We ran HSE06 + SOC on electrons in the conduction band of orthorhombic potassium cadmium fluoride and found that its maximum PF/τ at 600 K is 8.2 ×10¹⁰ W/(m K² s) and its maximum PF/τ at 900 K is 15 ×10¹⁰ W/(m K² s). When electrons in the conduction band of Ca₂PtSnO₆ (space group P2₁/c) is calculated with r2SCAN + SOC, the maximum PF/τ at 300 K is 16 ×10¹⁰ W/(m K² s), the maximum PF/τ at 600 K is 40 ×10¹⁰ W/(m K² s) and the maximum PF/τ at 900 K is 59 ×10¹⁰ W/(m K² s). We ran r2SCAN + SOC on electrons in the conduction band of zirconium molybdate (space group C2/m) and found that its highest power factor normalised by the relaxation time at 300 K with a Seebeck coefficient of magnitude no less than 100 microvolts per K is 7.2 ×10¹⁰ W/(m K² s). We ran r2SCAN + SOC on holes in the valence band of Ge₄Se₃S (space group Pmn2₁) (remark: The undoped crystal's own electrons and holes change the coefficient by 10 μV/K or more up to 10¹⁸ per cm³ at 900 K, and the second set's often at heavier doping and lower temperature too. Those values hang on the gap, and on giving electrons and holes the same relaxation time. r2SCAN usually makes a gap too narrow. HSE06 gives these bands a gap of 1.11 eV) and found that its maximum PF/τ at 300 K is 19 ×10¹⁰ W/(m K² s), its maximum PF/τ at 600 K is 56 ×10¹⁰ W/(m K² s) and its maximum PF/τ at 900 K is 96 ×10¹⁰ W/(m K² s). We ran r2SCAN + SOC on holes in Sr2OTe (space group P4/nmm) and found that its maximum PF/τ at 300 K is 9.4 ×10¹⁰ W/(m K² s), its maximum PF/τ at 600 K is 24 ×10¹⁰ W/(m K² s) and its maximum PF/τ at 900 K is 39 ×10¹⁰ W/(m K² s). We ran HSE06 + SOC on electrons in the conduction band of tellurium trioxide (space group C2/m) and found that its maximum PF/τ at 300 K is 2.9 ×10¹⁰ W/(m K² s), its maximum PF/τ at 600 K is 7.9 ×10¹⁰ W/(m K² s) and its maximum PF/τ at 900 K is 14 ×10¹⁰ W/(m K² s). We ran r2SCAN + SOC on holes in the valence band of ZrTi₂Ni₂Pd₂As₄ (space group Pm) (remark: The undoped crystal's own electrons and holes change the coefficient by 10 μV/K or more up to 10²⁰ per cm³ at 300 K, up to 10²¹ at 600 K and up to 10²¹ at 900 K, and the second set's often at heavier doping and lower temperature too. Those values, of which some even have their sign reversed, hang on the overlap, and on giving electrons and holes the same relaxation time. r2SCAN can close a real gap) and found that its maximum PF/τ at 300 K is 3.0 ×10¹⁰ W/(m K² s), its maximum PF/τ at 600 K is 4.3 ×10¹⁰ W/(m K² s) and its maximum PF/τ at 900 K is 3.3 ×10¹⁰ W/(m K² s). We ran r2SCAN + SOC on holes in the valence band of Sn₄GeTe₅ (space group I4) (remark: The undoped crystal's own electrons and holes change the coefficient by 10 μV/K or more up to 10¹⁹ per cm³ at 600 K and up to 10²⁰ at 900 K, and the second set's often at heavier doping and lower temperature too. Those values hang on the gap, and on giving electrons and holes the same relaxation time. r2SCAN usually makes a gap too narrow. HSE06 gives these bands a gap of 0.35 eV) and found that its highest power factor normalised by the relaxation time at 300 K with a Seebeck coefficient of magnitude no less than 100 microvolts per K is 20 ×10¹⁰ W/(m K² s).